r2SCAN meta-GGA predicts that Cu7SnS8 [F-43m] has a net magnetic moment μ of 0.00 μB/atom. r2SCAN meta-GGA predicts that EuSn [Cmcm] has a net magnetic moment μ of 3.58 μB/atom.